Simulation summary

Calculations on Ba2As2O7 [P-1] with PBE0 yield a unit cell volume (44 atoms) of 748.0 Å³.
Calculations on LiSr₄B₃N₆ [Im3̄m] with r²SCAN yield a volume of the unit cell (Z = 2) of 412.7 Å³.
Calculations on Na₃YBi₂Se₆ [C2/m] with r²SCAN+rVV10 yield a unit-cell volume of 624.0 Å³ and a number of formula units Z of 2.
Calculations on RbAu₃S₂ [C2/m] with SCAN yield a unit cell volume of 663.5 Å³ and a number of formula units Z of 4.
With r²SCAN, we obtain for ZrMn2 [P63/mmc] a volume of the unit cell (Z = 4) of 199.4 Å³.
Calculations on K₂AgSbBr₆ [Fm3̄m] with PBEsol yield a cell volume of 1334 Å³ and a number of atoms in the cell of 40.
With vdW-DF-C09, we obtain for SrLaIr4Ge4 [Cmmm] a unit-cell volume of 372.4 Å³, a number of formula units Z of 2 and a volume per atom of 18.62 Å³.
Calculations on C₂H₇N₃O₂ [P1̄] with rVV10 yield a unit cell volume of 218.0 Å³ and a number of formula units Z of 2.
Calculations on Fe₂LuSi₂ [I4/mmm] with SevenNet-l3i5 (machine-learned potential) yield a cell volume V of 145.2 Å³ and a number of atoms in the cell of 10.
With r²SCAN+D3(BJ)-ATM, we obtain for Zr8LiPdAg2 [I4/mmm] a unit cell volume (24 atoms) of 493.6 Å³.
With r²SCAN, we obtain for CaPt₅Si₃ [Cmcm] a volume of the conventional unit cell of 617.0 Å³ and a number of formula units Z of 4.
With r²SCAN+U, we obtain for CaFeO₂ [R3̄m] a conventional cell volume (hexagonal axes, 12 atoms) of 140.9 Å³.
With r²SCAN+D3(BJ), we obtain for rhombohedral tungsten disulfide a unit-cell volume (hexagonal axes) of 161.6 Å³ and a number of formula units Z of 3.
Calculations on fluorite-type lutetium dihydride [Fm3̄m] with PBE yield a cell volume of 125.9 Å³, a number of formula units Z of 4 and a volume per atom of 10.49 Å³.
Calculations on UMoN₄ [P4/mmm] with HSE06 yield a volume of the unit cell of 63.94 Å³, a number of formula units Z of 1 and a volume per atom of 10.66 Å³.
With r²SCAN, we obtain for Zn₂SiS₂ [Pmn2₁] a cell volume (Z = 8) of 788.4 Å³.
Calculations on Co₃In₂O₈ [C2/m] with PET-OMat-S (machine-learned potential) yield a unit cell volume (26 atoms) of 279.4 Å³ and a volume per atom of 10.75 Å³.
Calculations on Mn₃Fe₃Sn₂ [P6̄m2] with MACE-MPA-0 (machine-learned potential) yield a unit-cell volume (8 atoms) of 115.0 Å³ and a volume per atom of 14.38 Å³.
Calculations on LaCdSn [P6₃/mmc] with PBE yield a cell volume (Z = 2) of 169.0 Å³ and a volume per atom of 28.16 Å³.
Calculations on Sr₃Cu₂O₄ [P4/mmm] with r²SCAN yield a volume of the conventional unit cell of 146.8 Å³ and a number of atoms in the cell of 9.
With PBEsol+D3(BJ), we obtain for zinc blende cadmium sulphide [F4̄3m] a cell volume V (Z = 4) of 193.3 Å³.
Calculations on HgAl₂O₄ [P4̄2m] with r²SCAN yield a volume of the conventional unit cell (7 atoms) of 94.69 Å³.
With r²SCAN+D3(BJ), we obtain for r-boron monosulfide a conventional cell volume (hexagonal axes, 12 atoms) of 162.3 Å³.
Calculations on LaRhGa4Ge2 [P4/mmm] with PBEsol yield a volume of the conventional unit cell (8 atoms) of 149.1 Å³ and a volume per atom of 18.64 Å³.
Calculations on coesite (SiO2) [C2/c] with r²SCAN yield a cell volume (Z = 16) of 550.1 Å³ and a volume per atom of 11.46 Å³.
Calculations on Si₂CGe [P3m1] with PBEsol yield a cell volume V of 181.2 Å³, a number of formula units Z of 3 and a volume per atom of 15.10 Å³.
With PET-MAD-S 1.6 (machine-learned potential), we obtain for Cu₆SnSi [Pmm2] a unit-cell volume of 102.9 Å³ and a number of formula units Z of 1.
With r²SCAN, we obtain for CeAlSi2 [P-3m1] a volume of the conventional unit cell of 166.9 Å³ and a number of atoms in the cell of 8.
With BEEF-vdW, we obtain for erbium monosilicide (ErSi) [Cmcm] a cell volume (Z = 4) of 166.8 Å³ and a volume per atom of 20.85 Å³.
With r²SCAN+rVV10+SOC, we obtain for Ag3NbSe2Te2 [Fmm2] a volume of the conventional unit cell (32 atoms) of 829.1 Å³.
Calculations on CsNiRu₂Sb₃ [Immm] with r²SCAN+rVV10 yield a unit cell volume (28 atoms) of 789.6 Å³.
With SevenNet-l3i5 (machine-learned potential), we obtain for BaLaTi₂O₅ [P4/mmm] a cell volume V (Z = 1) of 123.6 Å³.